ScVPt2Sn2 (space group Pmn21) was studied in r2SCAN meta-GGA, where its elastic constant (C11) equals 200 GPa, its elastic constant (C12) equals 80.3 GPa, its elastic constant (C13) equals 90.6 GPa, its elastic constant (C22) equals 195 GPa, its elastic constant (C23) equals 92.9 GPa and its elastic constant (C33) equals 187 GPa. Within r2SCAN meta-GGA, Y₃Mg (space group Immm) is found to have a permittivity at 633 nm (ε1) of -1.4 and a permittivity at 633 nm (ε2) of 22. Electrons in BaH₂TeO₂F₄ (space group Pmn2₁) was studied in HSE06 with spin–orbit coupling, where its Seebeck coefficient at 900 K (doping 1e+18 per cm³) equals -817 μV/K, its Seebeck coefficient at 900 K (doping 1e+19 per cm³) equals -619 μV/K, its Seebeck coefficient at 900 K (doping 1e+20 per cm³) equals -420 μV/K and its Seebeck coefficient at 900 K (doping 1e+21 per cm³) equals -218 μV/K. Dilute Mg substituting for Mo (Mg_{Mo}) in MoB (space group I4₁/amd) was studied in r2SCAN meta-GGA (remark: with a chemical potential of -0.75 eV for the replaced atom), where its heat of solution from its element equals 0.37 eV. Within r2SCAN meta-GGA, V2FeSi (space group Ama2) is found to have a states at the Fermi level per eV per atom of its element (V 3d) of 0.80, a states at the Fermi level per eV per atom of its element (Fe 3d) of 0.73 and a states at the Fermi level per eV per atom of its element (Si 3p) of 0.13. Cu2S (space group P43212) was studied in r2SCAN with spin–orbit coupling (remark: The undoped crystal's own electrons and holes change the coefficient by 10 μV/K or more up to 10¹⁹ per cm³ at 900 K, and the second set's often at heavier doping and lower temperature too. Those values, of which some even have their sign reversed, hang on the gap, and on giving electrons and holes the same relaxation time. r2SCAN usually makes a gap too narrow), where its undoped Seebeck coefficient (a, 600 K) equals -557 μV/K, its undoped Seebeck coefficient (a, 900 K) equals -381 μV/K, its undoped Seebeck coefficient (c, 600 K) equals -554 μV/K and its undoped Seebeck coefficient (c, 900 K) equals -389 μV/K. Within HSE06 (on a learned potential's structures, which DFT didn't relax again where its forces were small, with any size correction from that potential's own relaxations, and in HSE06's lattice), LiBaLaWO6 (space group Pc) (ion: O, by: vacancy, directions: 1) is found to have a migration barrier for O by vacancies along the easiest path, by HSE06 of 1.29 eV. Within HSE06 hybrid DFT, Ni₃Pt (space group I4/mmm) is found to have a theoretical band gap of 0.0 eV. Ca2Zn4S2TeSe3 (space group C2) was studied in DFT (PBEsol), where its lowest optical phonon at the zone centre (negative if imaginary) equals 46.11 cm⁻¹. a vertical InSe/Bi₂Te₂S heterostructure of monolayers was studied in r2SCAN+rVV10 with HSE06 band edges (remark: this method failed a lab check: barrier for holes), where its hole barrier from the lower sheet into the upper equals 0.776 eV. Within r2SCAN+rVV10, KCuOsCl₆ (space group C2) is found to have a magnetisation of 0.10 T. Within HSE06 hybrid DFT, Ca₁₃Nb₃Si₈O₃₆ (space group P1) is found to have a sizes of the largest moments within atomic spheres (Nb) of 0.42 μB.